Computed values

Crystal, Functional, Remark, Vibrational entropy at 300 K [k_B per atom], Zero-point energy [meV/atom]
amorphous Al39Si31Hf21Zr9 oxynitride with 44% N, r2SCAN+rVV10, a learned potential made the glass, 1.77, 89.9
a-Si0.7Al0.3O1.463N0.258, r2SCAN+rVV10, a learned potential made the glass, 1.58, 102